Simulation summary

compound	theory	remark	result
TeO2(110) deposited on Mg2Ge(111)	r2SCAN+rVV10	-	separation work 1.04 J/m2; minimum distance across the interface d_min 1.91 Å; interface dipole barrier 1.01 eV
Fd-3m Si(100) on P-62m SrP(10-10)	r2SCAN+rVV10	-	separation work 1.81 J/m2; minimum distance across the interface d_min 2.26 Å; interface dipole barrier 1.87 eV
MgS(100) deposited on MgSc2S4(100), coincidence cell 3	r2SCAN+rVV10	-	separation work 0.389 J/m2; minimum distance across the interface d_min 2.47 Å; interface dipole barrier -1.02 eV
Pb(111) on Ga-ended Ti2GaC(0001) (211 MAX structure)	r2SCAN+rVV10	-	ideal work of separation (W_sep) 1.29 J/m2; work of adhesion (capped at twice the metal surface energy) 0.931 J/m2; Young's contact angle 0 degrees; interfacial spacing d 2.59 Å
Bi2SiO5(110) deposited on cubic GaN(110)	r2SCAN+rVV10	-	separation work 1.27 J/m2; minimum distance across the interface d_min 1.91 Å; interface dipole barrier -1.61 eV
Pm-3m NdZn(100) on Fm-3m Cu(100), fit 3	r2SCAN+rVV10	-	separation work 3.27 J/m2; minimum distance across the interface d_min 2.44 Å; work function of NdZn minus that of Cu -0.477 eV
Fm-3m Ag(100) on I-42d AgInTe2(001)	r2SCAN+rVV10	this method failed a lab check: work of separation	separation work 1.37 J/m2
P-3m1 La2O3(0001) on P63/mmc CaIn2P2(0001)	r2SCAN+rVV10	-	separation work 0.600 J/m2; minimum distance across the interface d_min 2.83 Å; interface dipole barrier -1.10 eV
Au(001) on Sr-ended SrZrO3(101) (orthorhombic perovskite structure)	r2SCAN+rVV10	this method failed a lab check: a work of adhesion's change between two substrates	ideal work of separation (W_sep) 0.910 J/m2; work of adhesion (capped at twice the metal surface energy) 0.906 J/m2; Young's contact angle 110 degrees
CaF2(110) deposited on tetragonal PbTiO3(100)	r2SCAN+rVV10	-	separation work 1.36 J/m2; minimum distance across the interface d_min 2.07 Å; interface dipole barrier -1.04 eV
SrS(100) deposited on BaSnO3(100)	r2SCAN+rVV10	-	separation work 2.22 J/m2; minimum distance across the interface d_min 2.50 Å; interface dipole barrier -0.0961 eV
Fd-3m HfW2(110) on P63/mmc V2AlC(0001)	r2SCAN+rVV10	-	separation work 4.85 J/m2; minimum distance across the interface d_min 2.58 Å; work function of HfW2 minus that of V2AlC -0.64 eV
WSe2(0001) deposited on MgAl2C2(0001), coincidence cell 2	r2SCAN+rVV10	-	separation work 0.414 J/m2; minimum distance across the interface d_min 2.93 Å; interface dipole barrier 0.207 eV
Nb4AlC3(0001) deposited on Mo(110)	r2SCAN+rVV10	-	separation work 4.99 J/m2; minimum distance across the interface d_min 2.65 Å; work function of Nb4AlC3 minus that of Mo -0.08 eV
Fm-3m Cu(100) on P-3m1 Cs2PtC2(11-20)	r2SCAN+rVV10	this method failed a lab check: work of separation	separation work 1.05 J/m2
YNiSb(110) deposited on ErAuSn(110)	r2SCAN+rVV10	-	separation work 3.07 J/m2; minimum distance across the interface d_min 2.71 Å; interface dipole barrier -0.599 eV
I4/mmm Gd2BiO2(103) on F-43m ZnTe(110)	r2SCAN+rVV10	this method failed a lab check: work of separation	separation work 0.73 J/m2
YIr2(111) deposited on RuTe2(111)	r2SCAN+rVV10	this method failed a lab check: work of separation	separation work 2.81 J/m2
Cmcm LaRh(010) on F-43m ScAuSn(100)	r2SCAN+rVV10	this method failed a lab check: work of separation	separation work 1.66 J/m2
Os(0001) on Mo-terminated A15-structured Mo3Si(110)	r2SCAN+rVV10	-	ideal work of separation (W_sep) 5.12 J/m2; work of adhesion (capped at twice the metal surface energy) 5.12 J/m2; Young's contact angle 66 degrees; interfacial spacing d 1.82 Å
Mo2GaC(0001) deposited on Mn3Ga(112)	r2SCAN+rVV10	-	separation work 4.45 J/m2; minimum distance across the interface d_min 2.52 Å; work function of Mo2GaC minus that of Mn3Ga 0.10 eV
In(101) on C49-structured HfSi2(111)	r2SCAN+rVV10	-	ideal work of separation (W_sep) 1.40 J/m2; work of adhesion (capped at twice the metal surface energy) 1.03 J/m2; Young's contact angle 0 degrees; interfacial spacing d 2.02 Å
YB2(10-11) deposited on CuAl2(110)	r2SCAN+rVV10	-	separation work 2.48 J/m2; minimum distance across the interface d_min 2.18 Å; work function of YB2 minus that of CuAl2 -1.18 eV
Zr3GeO8(001) deposited on BaGeF6(10-10)	r2SCAN+rVV10	-	separation work 0.53 J/m2; minimum distance across the interface d_min 2.39 Å; interface dipole barrier 0.48 eV
tetragonal MoO2(100) deposited on RbF(100)	r2SCAN+rVV10	this method failed a lab check: work of separation	separation work 0.18 J/m2
Ti5Si3(10-10) deposited on Ti3Ge(110)	r2SCAN+rVV10	-	separation work 3.87 J/m2; minimum distance across the interface d_min 2.55 Å; work function of Ti5Si3 minus that of Ti3Ge 0.08 eV
Sb2Se3(100) deposited on ZnSe(110)	r2SCAN+rVV10	-	separation work 0.291 J/m2; minimum distance across the interface d_min 2.65 Å; interface dipole barrier -0.825 eV
ZnTe(110) deposited on CaMg2As2(10-11)	r2SCAN+rVV10	-	separation work 0.336 J/m2; minimum distance across the interface d_min 2.54 Å; interface dipole barrier 0.922 eV
FeAl3Si2(001) deposited on RbDyO2(0001)	r2SCAN+rVV10	this method failed a lab check: work of separation	separation work 0.425 J/m2
TmMg(100) deposited on Nd2O2Te(102)	r2SCAN+rVV10	this method failed a lab check: work of separation	separation work 1.49 J/m2
Pm-3m YAg(110) on P21/c Ba2TiO4(010)	r2SCAN+rVV10	this method failed a lab check: work of separation	separation work 0.91 J/m2
ZrGe2(010) deposited on Hf5Si3(10-10)	r2SCAN+rVV10	-	separation work 4.11 J/m2; minimum distance across the interface d_min 2.77 Å; work function of ZrGe2 minus that of Hf5Si3 1.49 eV